First-principles data

When MoSiSe2S2 (P3m1) is calculated with rev-vdW-DF2, the unit-cell volume is 116.8 Å³ and the number of formula units Z is 1. We ran PET-OMat-S (machine-learned potential) on AlGa2NAs2 (Imm2) and found that its unit-cell volume (12 atoms) is 224.2 Å³. We ran revTPSS on AlNbRh2 (I4/mmm) and found that its unit-cell volume (8 atoms) is 117.0 Å³. When PbSr3Ge2Se8 (C2) is calculated with DFT (r2SCAN), the unit-cell volume is 818.5 Å³ and the number of formula units Z is 2. When In7Te10 (R32) is calculated with r²SCAN+rVV10, the unit-cell volume (hexagonal axes) is 3705 Å³ and the number of atoms in the cell is 102. We ran DFT (r2SCAN) on YSrSi2 (Amm2) and found that its unit-cell volume is 196.2 Å³ and its number of atoms in the cell is 8. When ThLi2N2 (P-3m1) is calculated with PET-OMat-S (machine-learned potential), the unit-cell volume (5 atoms) is 65.42 Å³ and the volume per atom is 13.08 Å³. When HgCdBeS3 (Cm) is calculated with DFT (r2SCAN), the unit-cell volume is 255.9 Å³ and the number of formula units Z is 2. When marcasite-type RuSb2 is calculated with DFT-LDA, the unit-cell volume (6 atoms) is 122.8 Å³. When Tl2Pb(TeO3)2 (R-3m) is calculated with r²SCAN+rVV10, the unit-cell volume (hexagonal axes, Z = 3) is 650.4 Å³. We ran mBEEF on ZnSrPF (P4/nmm) and found that its unit-cell volume is 148.6 Å³, its number of formula units Z is 2 and its volume per atom is 18.57 Å³. When IrSrCl6 (C2/c) is calculated with r²SCAN+rVV10, the unit-cell volume (32 atoms) is 776.3 Å³. We ran WC on GaAgSeTe (I2_12_12_1) and found that its unit-cell volume (Z = 4) is 441.4 Å³. We ran DFT (r2SCAN) on Fe4Ga4B (P4/mcc) and found that its unit-cell volume (18 atoms) is 248.8 Å³. We ran DFT (r2SCAN) on Ni2CuSi2 (R-3m) and found that its unit-cell volume (hexagonal axes, Z = 3) is 167.8 Å³. When W3Mo2Te6Cl6 (Cm) is calculated with r²SCAN+rVV10, the unit-cell volume (Z = 2) is 851.0 Å³ and the volume per atom is 25.03 Å³.